{"compound": "CsNa₂Cl₃·2H₂O", "space_group": "C2/c", "method": "DFT-r2SCAN", "molar heat capacity at constant volume at 50 K [J/(mol K)]": 78, "molar heat capacity at constant volume at 100 K [J/(mol K)]": 143, "molar heat capacity at constant volume at 200 K [J/(mol K)]": 194, "molar heat capacity at constant volume at 298 K [J/(mol K)]": 217, "molar heat capacity at constant volume at 600 K [J/(mol K)]": 245, "molar heat capacity at constant volume at 1000 K [J/(mol K)]": 262}
{"compound": "zirconium telluride Zr₅Te₄", "space_group": "I4/m", "method": "DFT-r2SCAN", "molar heat capacity at constant volume at 50 K [J/(mol K)]": 77.4, "molar heat capacity at constant volume at 100 K [J/(mol K)]": 159.3, "molar heat capacity at constant volume at 200 K [J/(mol K)]": 204.3, "molar heat capacity at constant volume at 298 K [J/(mol K)]": 215.1, "molar heat capacity at constant volume at 600 K [J/(mol K)]": 222.3, "molar heat capacity at constant volume at 1000 K [J/(mol K)]": 223.2}